{"formula": "tetragonal Co₃IrLa₂Si₄", "sg": "#115", "xc": "r²SCAN", "states at the Fermi level per eV per atom of its element (La 5d)": 0.54, "states at the Fermi level per eV per atom of its element (La 4f)": 0.070, "states at the Fermi level per eV per atom of its element (Co 3d)": 0.54, "states at the Fermi level per eV per atom of its element (Ir 5d)": 0.22, "states at the Fermi level per eV per atom of its element (Si 3p)": 0.21}